First-principles data

monoclinic silicon carbide (Cm); r²SCAN; conventional cell volume 256.0 Å³; number of formula units Z 12
tetragonal Sn4CGe3 (P-4m2); rev-vdW-DF2; conventional cell volume (Z = 1) 212.3 Å³
wurtzite gallium nitride (P6_3mc); PBE; conventional cell volume 47.06 Å³; number of formula units Z 2
monoclinic gallium oxide (C2/m); PET-MAD-S 1.6 (machine-learned potential); conventional cell volume 331.3 Å³; number of atoms in the cell 30
monoclinic rubidium lithium iron oxide (RbLiFe2O4) (P2_1); r²SCAN; conventional cell volume 242.6 Å³; number of atoms in the cell 16
L12 AlNi3; PBE; conventional cell volume 45.40 Å³; number of formula units Z 1; volume per atom 11.35 Å³
tetragonal barium strontium vanadium oxide (BaSrVO4) (I4mm); r2SCAN+U; conventional cell volume (14 atoms) 200.9 Å³
tetragonal gallium tin telluride (Ga2SnTe) (I-42d); revTPSS; conventional cell volume (16 atoms) 478.8 Å³
orthorhombic lead tin telluride (PbSnTe2) (Amm2); rev-vdW-DF2; conventional cell volume 262.7 Å³; number of atoms in the cell 8; volume per atom 32.84 Å³
orthorhombic BaPt4Ga intermetallic (Cmmm); r²SCAN; conventional cell volume (12 atoms) 231.4 Å³
Bi2B9S9 (P2/m); r2SCAN+rVV10; conventional cell volume 1307 Å³; number of atoms in the cell 80
monoclinic CdZn3SO3 (Pm); r²SCAN; conventional cell volume (Z = 1) 119.0 Å³
orthorhombic Ga4SnSiO10 (Amm2); r²SCAN; conventional cell volume (32 atoms) 348.9 Å³
hexagonal nickel zinc gallium germanide (Ni3ZnGaGe) (P-6m2); r²SCAN; conventional cell volume (6 atoms) 82.68 Å³; volume per atom 13.78 Å³
cubic strontium hydride fluoride (F-43m); PBE; conventional cell volume 200.5 Å³; number of formula units Z 4
Ba2SrCu6Al3 (C2/m); PBEsol; conventional cell volume 519.9 Å³; number of atoms in the cell 24